| Compound | Space group | System | Method | Result |
|---|---|---|---|---|
| InSrO₆I | P312 | - | r2SCAN | softest optical mode frequency at q = 0 (negative if unstable) 99.57 cm^-1; mean electronic dielectric constant ε_∞ 3.199; directionally averaged long-wavelength refractive index 1.788; Δn (n_e − n_o) -0.147 |
| Nb8Ni3Ru | C2/m | - | PET-OMAD-S (machine-learned potential) | softest optical mode frequency at q = 0 (negative if unstable) 72.23 cm^-1 |
| Kr | P6₃/mmc | P = 1 GPa | PET-OMat-S+D3(BJ) (machine-learned potential) | softest optical mode frequency at q = 0 (negative if unstable) 31.22 cm^-1 |
| Sn₂CdBeSbAs₃ | Cm | under biaxial strain of -2.4% in the (001) plane | SevenNet-0 (machine-learned potential) | softest optical mode frequency at q = 0 (negative if unstable) 42.64 cm^-1 |
| Y₃MgN | Pm3̄m | - | PET-MAD-S 1.6 (machine-learned potential) | softest optical mode frequency at q = 0 (negative if unstable) 132.0 cm^-1 |
| Pd₃Ge₂ | P3̄m1 | - | HSE06 | softest optical mode frequency at q = 0 (negative if unstable) 65.40 cm^-1 |
| ordered Ga₀.₇₅Al₀.₂₅P₀.₂₅As₀.₇₅ | R3m | (112̄0)-plane biaxial strain: +2.4%, cell clamped out of plane | HSE06 | softest optical mode frequency at q = 0 (negative if unstable) 54.97 cm^-1 |
| ordered In₀.₂₅Ga₀.₅Al₀.₂₅Sb | Amm2 | (100)-plane biaxial strain: -3%, cell clamped out of plane | PBEsol | softest optical mode frequency at q = 0 (negative if unstable) 22.49 cm^-1 |